DFT results

r²SCAN+rVV10 run on tetragonal MnSr2SeO6 [No. 87] (remark: not the ground state; doubtful: it includes the strain energy of another functional's geometry) finished: formation energy from the elements = -2.19 eV atom⁻¹
DFT (r2SCAN) run on rhombohedral Pt3NiBa4Si4 [No. 146] finished: theoretical VBM–CBM gap = 0.00 eV
DFT (r2SCAN) run on orthorhombic Co3Fe5 [No. 65] finished: average imaginary part of the interband relative permittivity (800–2500 nm) = 28
r²SCAN and HSE06 run on triclinic Cu2Na2Si4O11 [No. 2] finished: position of the strongest infrared absorption band = 1025 1/cm, band strength A of the most intense IR absorption = 2483 km/mol, total IR intensity = 12407 km/mol, maximum polar-mode LO frequency ω_LO = 1234 1/cm
DFT (r2SCAN) run on C14 Ir2Mg finished: maximum phonon energy = 34 meV
r²SCAN+rVV10 run on C21H30AgF6Sb [R3], 121Sb Mössbauer spectrum finished: Sb isomer shift relative to InSb = 9.93 mm/s, Sb Mössbauer quadrupole coupling constant e²qQ = 0.12 mm/s, Sb-site V_zz = -0.27 ×10²¹ V/m², (V_xx − V_yy)/V_zz at the Sb site = 0.00
DFT (r2SCAN) run on cubic GaTi3N [No. 221] finished: formation energy from the elements = -1.06 eV atom⁻¹
a learned potential run on glassy silicon yttrium lanthanum oxynitride (Si0.55Y0.3La0.15O0.963N0.542) finished: mass per unit volume = 4.228 g/cm^3, number density = 74.158 atoms/nm³, mean cation coordination number = 5.243
DFT (r2SCAN) run on rhombohedral Au3Ca2Si [No. 166], keeping the Ca2Pd3Si lattice (remark: without LO-TO splitting) finished: ω_max(Γ) = 327 1/cm
HSE06 + spin-orbit coupling run on monoclinic InBiTe3 [No. 11], holes finished: maximum power factor divided by relaxation time at 300 K = 10 ×10¹⁰ W/(m K² s), maximum power factor divided by relaxation time at 600 K = 15 ×10¹⁰ W/(m K² s), maximum power factor divided by relaxation time at 900 K = 26 ×10¹⁰ W/(m K² s)
perturbation theory (r²SCAN) run on tetragonal InAgSiTe4 [No. 82], temperature: 900, bands: hse06, carriers: electrons, doping: 19 finished: AMSET input high-frequency relative permittivity = 9.3
DFT (r2SCAN) run on orthorhombic TaAm2ScO7 [No. 74] finished: b-axis hole effective mass = 1.1 mₑ, effective mass of holes in the c direction = 2.8 mₑ, a-axis hole effective mass = 4.1 mₑ